First-principles data

GW (G0W0@r²SCAN) run on monoclinic O5 Sc1 Ti2 (Cc) finished: distance between the two spins' conduction bottoms = 0.12 eV, quasiparticle weight at valence top = 0.59, quasiparticle weight at conduction bottom = 0.63